DFT results

According to PET-OMat-S (machine-learned potential), LiSrSb (lithium strontium antimonide) in P4/nmm has a lowest optical phonon at the zone centre (negative if imaginary) of 73.48 cm⁻¹, a mean lattice thermal conductivity at 300 K of 5.424 W/(m K), a lattice thermal conductivity across the c axis at 300 K of 6.069 W/(m K), a lattice thermal conductivity along the c axis at 300 K of 4.135 W/(m K) and a mean lattice thermal conductivity at 300 K with a single isotope of each element of 5.583 W/(m K). At the PBEsol level, GeSSe in I212121 shows a lowest optical phonon at the zone centre (negative if imaginary) of 47.75 cm⁻¹, a mean electronic relative permittivity of 7.089, a mean lattice thermal conductivity at 300 K of 2.415 W/(m K), a mean lattice thermal conductivity at 300 K with a single isotope of each element of 2.473 W/(m K) and a long-wavelength refractive index (mean over directions) of 2.663. At the HSE06 level, Ti5In3 in Cmmm shows a lowest optical phonon at the zone centre (negative if imaginary) of 101.0 cm⁻¹. According to PBEsol, Ba3Lu4O9 in R3 (-1.2% biaxial strain in the (10-10) plane) has a lowest optical phonon at the zone centre (negative if imaginary) of 35.34 cm⁻¹, a mean electronic relative permittivity of 4.429 and a long-wavelength refractive index (mean over directions) of 2.105. At the HISS+SOC level, CaCu2Se2 in P-3m1 shows a lowest optical phonon at the zone centre (negative if imaginary) of 60.12 cm⁻¹. According to r2SCAN, MgAl2TiO6 (magnesium aluminum titanium oxide) in R3 (-3.6% uniaxial strain along [0001], other dimensions held) has a lowest optical phonon at the zone centre (negative if imaginary) of 268.9 cm⁻¹. According to PET-OMat-S (machine-learned potential), InGa5P5Sb in P3m1 has a lowest optical phonon at the zone centre (negative if imaginary) of 35.69 cm⁻¹. According to r2SCAN+rVV10, ordered PdTeI0.5Br1.5 in Pm has a lowest optical phonon at the zone centre (negative if imaginary) of -44.14 cm⁻¹. According to PET-OMAD-S (machine-learned potential), Ga6PAs5 in C222 has a lowest optical phonon at the zone centre (negative if imaginary) of 67.49 cm⁻¹, a mean lattice thermal conductivity at 300 K of 23.33 W/(m K) and a mean lattice thermal conductivity at 300 K with a single isotope of each element of 23.63 W/(m K). According to PET-MAD-S 1.6+D3(BJ) (machine-learned potential), Rb3At2IBr3Cl3 in Cm has a lowest optical phonon at the zone centre (negative if imaginary) of 35.10 cm⁻¹. At the HSE12 level, Ba5In in P4/mmm (-2.4% biaxial strain in the (100) plane) shows a lowest optical phonon at the zone centre (negative if imaginary) of 21.73 cm⁻¹. According to PET-MAD-S 1.6 (machine-learned potential), BaMo3Te3 (barium molybdenum telluride) in P63/m has a lowest optical phonon at the zone centre (negative if imaginary) of 48.07 cm⁻¹. According to MACE-MPA-0 (machine-learned potential), LaHgHfSb3 in P21/m has a lowest optical phonon at the zone centre (negative if imaginary) of 30.25 cm⁻¹. According to PET-OMAD-S (machine-learned potential), Ag2HgGeSe4 in I-42m has a lowest optical phonon at the zone centre (negative if imaginary) of 22.52 cm⁻¹. According to PBEsol, TaNi2Si2 (tantalum nickel silicide) in I4/mmm (on the lattice of HfNi2Si2) has a lowest optical phonon at the zone centre (negative if imaginary) of 92.79 cm⁻¹. According to PBEsol, ordered Mg0.25Zn0.75Se in Pm has a lowest optical phonon at the zone centre (negative if imaginary) of 49.08 cm⁻¹, a mean electronic relative permittivity of 6.583 and a long-wavelength refractive index (mean over directions) of 2.566.